Simulation summary

Crystal	Space group	Case	observed	Functional	Result
Li$_{16}$Nb$_2$ON$_8$	R$\bar{3}$	-	-	HSE06	calculated min. direct gap 4.61 eV; calculated energy gap including spin-orbit interaction 4.53 eV
KLYF (KLiYF$_5$)	P2$_1$/c	Zr$_{\mathrm{Y}}$	-	r²SCAN with HSE06 band edges	number of unpaired electrons in the +1 charge state 0.00; number of unpaired electrons in the 0 charge state 1; number of unpaired electrons in the -1 charge state 0.00
Cs$_5$SbO$_4$F$_2$	Amm2	-	-	r²SCAN+rVV10 shifted to the HSE06 gap	refractive index n$_a$ at 589 nm 1.67; b-axis refractive index at 589 nm 1.67; real part of the refractive index for E ∥ c at 589 nm 1.66
6H-perovskite Ba$_3$TiIr$_2$O$_9$	-	-	-	r2SCAN	formation enthalpy -2.38 eV/atom
ZnIn$_2$SnO$_6$	Ibca	-	-	r2SCAN	net magnetization 0.00 μ_B/atom
NaTlZnI$_4$	P2$_1$/m	-	-	r²SCAN+rVV10	V$_{zz}$ at the Na nucleus 0.40 ×10²¹ V/m²; sodium electric field gradient (EFG) asymmetry parameter 1; Na quadrupolar coupling constant C$_Q$ (absolute value) 0.996 MHz; Na NQR frequency ν$_{NQR}$ (highest line) 0.575 MHz; V$_{zz}$ at the Tl nucleus -6.22 ×10²¹ V/m²; thallium electric field gradient (EFG) asymmetry parameter 0.10
V	Im-3m	+1.5% uniaxial strain along [111], other dimensions held	unstrained V (Im-3m): band gap 0 eV (a metal, no gap)	HSE06	calculated electronic band gap 0.00 eV
Mg$_8$Au$_6$Al	R$\bar{3}$	-	-	r2SCAN	ε$_2$ at 0.5 eV excluding the intraband (Drude) term 61; ε$_2$ at 0.75 eV excluding the intraband (Drude) term 29; ε$_2$ at 1 eV excluding the intraband (Drude) term 28; ε$_2$ at 1.25 eV excluding the intraband (Drude) term 20; ε$_2$ at 1.5 eV excluding the intraband (Drude) term 18; ε$_2$ at 2 eV excluding the intraband (Drude) term 21
CdHg4Te5	I-4	-	-	r2SCAN	formation enthalpy -0.27 eV/atom
NaSnF$_5$	C2/c	-	-	r2SCAN	calculated min. direct gap 5.51 eV; calculated energy gap including spin-orbit interaction 5.51 eV
LiEuPSe4	Ama2	-	-	r²SCAN+rVV10	stiffness matrix element C$_{44}$ 15.1 GPa; stiffness matrix element C$_{55}$ 19.4 GPa; stiffness matrix element C$_{66}$ 17.6 GPa
CuAu$_9$In$_2$	P4/mmm	-	-	r2SCAN	per-atom electron population of the occupied Cu(3d) states 9.8; barycentre of the filled part of the Cu 3d band referenced to the Fermi energy -2.27 eV; per-atom electron population of the occupied Au(5d) states 9.7; barycentre of the filled part of the Au 5d band referenced to the Fermi energy -4.69 eV; per-atom electron population of the occupied In(5s) states 1.3; barycentre of the filled part of the In 5s band referenced to the Fermi energy -6.24 eV